Calculated properties

## IrAsS3 [No. 4]
r2SCAN+rVV10 results
total magnetic moment: 0.00 μB/formula unit

## In2SrBaSe5 [No. 61]
r²SCAN results
total magnetic moment: 0.00 μB/formula unit

## MgCrO6P [No. 12]
r2SCAN+U results
total magnetic moment: 0.00 μB/formula unit

## Sc2V4Ge3C3 [C2/c]
r²SCAN results
total magnetic moment: 0.00 μB/formula unit